DFT results

r²SCAN+rVV10 run on Pb2P2Se6 (P21/c) finished: C44 = 23.6 GPa, C55 = 21.0 GPa, C66 = 16.6 GPa, C15 = -3.4 GPa, C25 = -0.1 GPa, C35 = 3.3 GPa
r²SCAN+rVV10 run on C24H16Br4Cu2FeN8 (P-1) finished: C45 = -0.9 GPa, C46 = -4.0 GPa, C56 = -0.2 GPa
r²SCAN run on Ca2Sc2Sn2O (I4/mmm) finished: C11 = 129 GPa, C12 = 52.6 GPa, C13 = 31.2 GPa, C33 = 102 GPa, C44 = 34.8 GPa, C66 = 74.4 GPa
r²SCAN run on Sc5SiS5 (C2/m) finished: C11 = 158 GPa, C12 = 31.2 GPa, C13 = 46.3 GPa, C22 = 207 GPa, C23 = 32.4 GPa, C33 = 170 GPa
r²SCAN run on BaSrPt2Sn4 (Amm2) finished: C11 = 95.6 GPa, C12 = 68.1 GPa, C13 = 35.0 GPa, C22 = 120 GPa, C23 = 39.9 GPa, C33 = 67.8 GPa
r²SCAN+U and HSE06 run on Mn6OF11 (Cm) finished: C11 = 172 GPa, C12 = 54.3 GPa, C13 = 97.2 GPa, C22 = 170 GPa, C23 = 55.1 GPa, C33 = 157 GPa
r²SCAN run on Pd5Sb (C2/m) finished: C11 = 247 GPa, C12 = 151 GPa, C13 = 127 GPa, C22 = 206 GPa, C23 = 151 GPa, C33 = 237 GPa
r²SCAN run on RhOF (P21) finished: C44 = 64.2 GPa, C55 = 56.8 GPa, C66 = 128 GPa, C15 = 1.9 GPa, C25 = -3.4 GPa, C35 = -5.7 GPa
r²SCAN+U run on FeInCr2O8 (C2/m) finished: C44 = 49.5 GPa, C55 = 52.0 GPa, C66 = 37.6 GPa, C15 = -4.4 GPa, C25 = 3.6 GPa, C35 = 5.2 GPa
r²SCAN run on Hf3Rh2Au3 (P-62m) finished: C11 = 269 GPa, C12 = 130 GPa, C13 = 122 GPa, C33 = 218 GPa, C44 = 65.8 GPa
r²SCAN run on tri-α-PbO2-type zinc tantalate finished: C44 = 74.4 GPa, C55 = 100 GPa, C66 = 52.1 GPa
r²SCAN+U run on Sr3Co2RuO9 (P1) finished: C44 = 42.2 GPa, C55 = 61.3 GPa, C66 = 66.7 GPa, C14 = 16.1 GPa, C15 = -6.7 GPa, C16 = 4.5 GPa
r²SCAN run on chalcopyrite copper aluminum sulfide (I-42d) finished: C11 = 118 GPa, C12 = 69.9 GPa, C13 = 73.7 GPa, C33 = 124 GPa, C44 = 52.9 GPa, C66 = 52.1 GPa
r²SCAN+U and HSE06 run on doubly ordered perovskite NaYNiWO6 finished: C46 = -0.5 GPa
r²SCAN+rVV10 run on Sr3La2YTe6 (C2/m) finished: C44 = 54.7 GPa, C55 = 22.6 GPa, C66 = 18.1 GPa, C15 = 17.0 GPa, C25 = -9.4 GPa, C35 = -7.9 GPa
r²SCAN run on Fe3AuO (Cmcm) finished: C44 = 36.2 GPa, C55 = 43.2 GPa, C66 = 68.0 GPa
r²SCAN+rVV10 run on C18H12CuN6S4 (P-1) finished: C44 = 9.1 GPa, C55 = 5.7 GPa, C66 = 9.9 GPa, C14 = -2.1 GPa, C15 = 1.9 GPa, C16 = 7.4 GPa
r²SCAN+rVV10 run on Ba4PtN (C2/m) finished: C11 = 26.1 GPa, C12 = 5.2 GPa, C13 = 9.1 GPa, C22 = 39.0 GPa, C23 = 16.9 GPa, C33 = 47.0 GPa
r²SCAN run on YNi5Si2 (Immm) finished: C44 = 53.2 GPa, C55 = 113 GPa, C66 = 85.4 GPa
r²SCAN run on Ba3Au4In7 (C2/m) finished: C44 = 21.5 GPa, C55 = 14.6 GPa, C66 = 13.7 GPa, C15 = 0.6 GPa, C25 = -12.4 GPa, C35 = 4.7 GPa
r²SCAN+rVV10 run on K3Pb2Cl8 (P-1) finished: C44 = 4.1 GPa, C55 = 5.5 GPa, C66 = 7.9 GPa, C14 = -1.6 GPa, C15 = -0.2 GPa, C16 = 0.5 GPa
r²SCAN and HSE06 run on MnGeN2 (Pna21) finished: C44 = 70.9 GPa, C55 = 63.7 GPa, C66 = 76.9 GPa
r²SCAN run on Ta3RhIr2 (P4/mmm) finished: C11 = 452 GPa, C12 = 170 GPa, C13 = 206 GPa, C33 = 473 GPa, C44 = 130 GPa, C66 = 47.6 GPa
r²SCAN run on Sr2AgGe2 (C2/m) finished: C11 = 67.3 GPa, C12 = 31.9 GPa, C13 = 17.7 GPa, C22 = 93.2 GPa, C23 = 30.8 GPa, C33 = 82.5 GPa
r²SCAN run on Pd14InSb (P4/mmm) finished: C11 = 238 GPa, C12 = 116 GPa, C13 = 164 GPa, C33 = 204 GPa, C44 = 78.0 GPa, C66 = 26.2 GPa
r²SCAN run on La3GaSn6 (Cmmm) finished: C44 = 30.1 GPa, C55 = 43.2 GPa, C66 = 33.4 GPa
r²SCAN run on BaPd2Sn5 (Immm) (remark: elastically unstable) finished: C44 = -0.5 GPa, C55 = 1.5 GPa, C66 = 28.9 GPa
r²SCAN run on La2MgPt3Zn4 (P-4m2) finished: C11 = 120 GPa, C12 = 82.6 GPa, C13 = 85.1 GPa, C33 = 140 GPa, C44 = 38.7 GPa, C66 = 22.6 GPa
r²SCAN run on YCo2Ge2 (I4/mmm) finished: C11 = 214 GPa, C12 = 57.6 GPa, C13 = 89.1 GPa, C33 = 208 GPa, C44 = 80.9 GPa, C66 = 77.7 GPa
r²SCAN run on cobalt arsenide (CoAs) (P63/mmc) finished: C11 = 236 GPa, C12 = 103 GPa, C13 = 88.3 GPa, C33 = 290 GPa, C44 = 105 GPa
r²SCAN run on Sr3Zn3Ga2 (Cmcm) finished: C44 = 18.4 GPa, C55 = 30.1 GPa, C66 = 24.6 GPa
r²SCAN+rVV10 run on Ba6AsP2 (C2/m) finished: C44 = 7.5 GPa, C55 = 9.8 GPa, C66 = 8.4 GPa, C15 = 3.2 GPa, C25 = 3.5 GPa, C35 = 5.4 GPa